{"compound": "Fe3Mo5N8", "space_group": "#12", "method": "r2SCAN", "cell volume [Å³]": 313.9, "number of atoms in the cell": 32}
{"compound": "HfCrSi2C4", "space_group": "#156", "method": "MACE-MPA-0 (machine-learned potential)", "cell volume [Å³]": 96.85, "number of atoms in the cell": 8, "volume per atom [Å³]": 12.11}
{"compound": "In2BBi3", "space_group": "Cm", "method": "PBEsol", "cell volume [Å³]": 305.1, "number of atoms in the cell": 12, "volume per atom [Å³]": 25.43}
{"compound": "AuGeSiP3", "space_group": "Cm", "method": "HSE06", "cell volume (Z = 2) [Å³]": 237.5, "volume per atom [Å³]": 19.79}
{"compound": "Sc3InN4", "space_group": "#221", "method": "LDA", "cell volume [Å³]": 90.33, "number of atoms in the cell": 8, "volume per atom [Å³]": 11.29}
{"compound": "Ba3B", "space_group": "#193", "method": "PBE+D3(BJ)", "cell volume [Å³]": 371.8, "number of atoms in the cell": 8, "volume per atom [Å³]": 46.47}
{"compound": "SbOBr (antimony oxybromide)", "space_group": "#12", "method": "r2SCAN+D4", "cell volume [Å³]": 588.2, "number of atoms in the cell": 24}
{"compound": "PdAuAl4", "space_group": "#166", "method": "PBE", "cell volume (hexagonal axes) [Å³]": 324.8, "number of atoms in the cell": 18}
{"compound": "BaCa2Bi2", "space_group": "#164", "method": "PBE", "cell volume [Å³]": 206.3, "number of atoms in the cell": 5}
{"compound": "Y3Sc2InN6", "space_group": "P4/mmm", "method": "optB88-vdW", "cell volume (12 atoms) [Å³]": 161.0}
{"compound": "Sr4AuZn3", "space_group": "Pmm2", "method": "r2SCAN", "cell volume (Z = 1) [Å³]": 246.6, "volume per atom [Å³]": 30.83}
{"compound": "V2Ta5", "space_group": "I4/mmm", "method": "MACE-MPA-0 (machine-learned potential)", "cell volume [Å³]": 237.9, "number of formula units Z": 2, "volume per atom [Å³]": 17.00}
{"compound": "Mo4Se5Te3", "space_group": "#156", "method": "PBE+D3(BJ)", "cell volume (12 atoms) [Å³]": 255.7}
{"compound": "NbWAl", "space_group": "Cmcm", "method": "optB88-vdW", "cell volume [Å³]": 198.9, "number of atoms in the cell": 12, "volume per atom [Å³]": 16.57}
{"compound": "Bi4TeS5", "space_group": "P2/m", "method": "r2SCAN+rVV10", "cell volume [Å³]": 275.7, "number of atoms in the cell": 10}
{"compound": "ZrAuCu2", "space_group": "#25", "method": "EAM (force field)", "remark": "doubtful: it relaxed to a cell whose proportions differ from the given one's by over 8%", "cell volume (Z = 1) [Å³]": 63.22}